DFT results

We ran r2SCAN on Bi1 Ca2 O6 Ta1 (Amm2, orthorhombic) and found that its conventional cell volume (20 atoms) is 423.2 Å³.

When Cr2 Ge1 V1 (Ama2, orthorhombic) is calculated with r2SCAN, the conventional cell volume is 201.8 Å³ and the number of atoms in the cell is 16.

We ran PBE on Ag1 In1 O1 Se1 (I2_12_12_1, orthorhombic) and found that its conventional cell volume (16 atoms) is 347.6 Å³ and its volume per atom is 21.73 Å³.

We ran PBE+D3(BJ) on Cs1 Cu1 F2 (R-3m, rhombohedral) and found that its conventional cell volume (hexagonal axes) is 212.8 Å³, its number of formula units Z is 3 and its volume per atom is 17.73 Å³.

When Fe4 O12 Se1 Te1 (Cmmm, orthorhombic) is calculated with SevenNet-0 (machine-learned potential), the conventional cell volume (36 atoms) is 387.1 Å³.

We ran PBEsol on Mn1 O6 Pd2 Pt1 (Cmmm, orthorhombic) and found that its conventional cell volume (Z = 2) is 220.8 Å³ and its volume per atom is 11.04 Å³.

We ran SevenNet-l3i5 (machine-learned potential) on SrCo2P2 (P3221) and found that its conventional cell volume is 242.5 Å³, its number of formula units Z is 3 and its volume per atom is 16.16 Å³.

When BaSrCa2Zn4Si4 (C2/m) is calculated with LDA, the conventional cell volume is 517.7 Å³ and the number of atoms in the cell is 24.

When As1 O8 V1 Y2 (I-4m2, tetragonal) is calculated with PET-OMat-S (machine-learned potential), the conventional cell volume is 327.5 Å³, the number of atoms in the cell is 24 and the volume per atom is 13.64 Å³.

We ran PET-OMat-S (machine-learned potential) on Cu1 In2 Ni2 (P-3m1, trigonal) and found that its conventional cell volume (Z = 1) is 81.15 Å³.

When Cr1 Mg1 Ru2 Zn1 (Pmmn, orthorhombic) is calculated with PET-OMat-S (machine-learned potential), the conventional cell volume is 288.8 Å³ and the number of formula units Z is 4.

We ran EAM (force field) on Co1 Fe1 Ni1 (I4mm, tetragonal) and found that its conventional cell volume (Z = 2) is 67.22 Å³.